Calculated properties

hexagonal antiperovskite Ba3SbN (P63/mmc); r²SCAN; volume of the conventional unit cell 333.4 Å³; number of formula units Z 2